Computed values

Within r2SCAN, PuZrN$_{2}$Te [P2$_{1}$/m] is found to have a bare plasma frequency ω$_{pl}$ of 0.44 eV, an rms band velocity at the Fermi level of 1.37 ×10⁵ m/s, a ρλ of 393 ×10⁻¹⁶ Ω m², a minimum unscreened plasma frequency of 0.18 eV, an ω$_{p}$,max of 0.60 eV and a ρ × λ (best axis) of 218 ×10⁻¹⁶ Ω m².